Simulation summary

[derived from the RPA on formation and cohesion (on r2SCAN's orbitals)] lead silicofluoride in R3̄m: ΔEf per F atom (RPA) = -4.09 eV